Task: estimate the HSE06+D3 result for an isolated sheet of SbSeCl in P6_3mc, No. 186 (1 layer).
Answer: cleavage energy 0.2 J/m^2

Q: What does rVV10 give for a sheet of YPSe4 in P-1 (1 layer)?
A: The cleavage energy is 0.3 J/m^2.

Q: What does HSE06+D3 give for an isolated sheet of YHBrI in R3m, No. 160 (3 layers)?
A: The cleavage energy is 0.2 J/m^2.

Q: What does DFT-LDA give for a sheet of CdBr2 in P63mc (2 layers)?
A: The cleavage energy is 0.1 J/m^2.

Q: What does DFT-LDA give for an isolated sheet of Bi2S2Se in R-3m, No. 166 (1 layer)?
A: The cleavage energy is 0.2 J/m^2.

Q: What does DFT-LDA give for an isolated sheet of Sb3Se4 in R-3m, No. 166 (1 layer)?
A: The cleavage energy is 0.3 J/m^2.

Task: estimate the rVV10 result for an isolated sheet of CaS2O6 in R3, No. 146 (2 layers).
Answer: cleavage energy 0.2 J/m^2

Q: What does r2SCAN+D3(BJ)-ATM give for an isolated sheet of CdPSe2S in C2/m, No. 12 (2 layers)?
A: The cleavage energy is 0.2 J/m^2.

Q: What does HSE06+D3 give for an isolated sheet of mercuric bromide in P-3m1, No. 164 (4 layers)?
A: The cleavage energy is 0.2 J/m^2.

Q: What does r2SCAN+D3(BJ) give for an isolated sheet of ordered In0.5Al0.5Cl3 in C2, No. 5 (3 layers)?
A: The cleavage energy is 0.2 J/m^2.

Task: estimate the r2SCAN+rVV10 result for an isolated sheet of ordered ZrS0.5Se1.5 in Pmn2_1, No. 31 (4 layers).
Answer: cleavage energy 0.3 J/m^2

Q: What does rVV10 give for a sheet of In2ZrI6 in R-3 (1 layer)?
A: The cleavage energy is 0.3 J/m^2.

Task: estimate the MACE-MPA-0+D3(BJ) (machine-learned potential) result for an isolated sheet of SnZrBr6 in C2/m, No. 12 (1 layer).
Answer: cleavage energy 0.2 J/m^2